Simulation summary

At the r2SCAN level, Nb8In [I4/mmm] shows a ħω_ph at 50% of cumulative ρ(77 K) of 13 meV.